First-principles data

According to PBEsol+DMFT, CoGa$_3$Ge$_2$Sc$_3$ (space group P$\bar{6}$2m) has a Sommerfeld coefficient γ of 6.534 mJ/(mol K²). According to PBEsol+DMFT, NbSbTi (space group I4mm) has a Sommerfeld coefficient γ of 5.430 mJ/(mol K²). At the PBEsol+DMFT level, a (110)-oriented NNb$_3$Si surface (space group Cmcm) (d$_{slab}$ = 6.3 Å) shows a Sommerfeld coefficient γ of 10.100 mJ/(mol K²). According to PBEsol+DMFT, a (11$\bar{2}$0)-oriented corundum-type O$_3$Ti$_2$ surface (d$_{slab}$ = 7.6 Å) has a Sommerfeld coefficient γ of 3.235 mJ/(mol K²). According to PBEsol+DMFT, a (110)-oriented Cr$_3$W surface (space group Fm$\bar{3}$m) (d$_{slab}$ = 8.2 Å) has a Sommerfeld coefficient γ of 11.024 mJ/(mol K²). According to PBEsol+DMFT, Ga$_5$LuNi (space group P4/mmm) has a Sommerfeld coefficient γ of 5.782 mJ/(mol K²). According to PBEsol+DMFT, a (10$\bar{1}$0)-oriented Co$_2$IrTi$_3$ surface (space group P$\bar{3}$m1) (d$_{slab}$ = 3.7 Å) has a Sommerfeld coefficient γ of 18.450 mJ/(mol K²). At the PBEsol+DMFT level, HfMoN$_6$Zr$_4$ (space group Pm) (+1.2% uniaxial strain parallel to [001]) shows a Sommerfeld coefficient γ of 9.44 mJ/(mol K²).